Calculated properties

BaY2S3 in P-3m1, (10-10) surface, ending in half a plane of BaS over YS
functional: r²SCAN
vacuum work function: 2.45 eV

TlSrF3 in R3c, No. 161
functional: r²SCAN
energy above the hull (EAH): 89 meV/atom
cohesion energy: 4.51 eV/atom
theoretical density: 5.77 g/cm³
formation enthalpy with spin-orbit coupling: -3.171 eV/atom

ScMg2CSb in P4/mmm
functional: r²SCAN
NN Mg–C separation: 2.20 angstrom
NN Sc–C separation: 2.29 angstrom
NN Sc–Sb separation: 3.11 angstrom

SrMg2Br6 in P-31m, No. 162
functional: r²SCAN
theoretical density: 3.75 g/cm³
decomposition energy ΔE_d (compound minus competing phases): 27 meV/atom
cohesion energy: 3.39 eV/atom

VPd3Pt4 in I4/mmm
functional: r²SCAN
volume per atom: 14.8 A^3/atom

TiMo2Al8 in Cm, Ta substituting for Ti, 1 in 5
functional: HSE06
mean density of states in a window of roughly ±0.4 eV centred on E_F: 0.272 states/eV per atom

TiAlH6 in R-3
functional: PET-OMat-S (machine-learned potential)
remark: doubtful: it relaxed to a cell whose proportions differ from the given one's by over 8%
elastic stiffness constant C44: 36.86 GPa
ν_H: 0.269
longitudinal acoustic velocity (polycrystalline average): 5.491 km s⁻¹
polycrystalline shear wave velocity: 3.085 km s⁻¹
θ_D from elastic constants: 498.3 K

CdC10N2H8Br2 in Cmmm, No. 65
functional: r²SCAN+rVV10
electron effective mass parallel to the layers: 3.1 m_0
electron DOS mass m_de: 7.6 m_0
conduction-band effective DOS at 300 K: 5.3e+20 cm⁻³
gap to the next-higher conduction band: 1.08 eV
m_h: 1.2 m_0
hole mass m_h along the layers: 0.80 m_0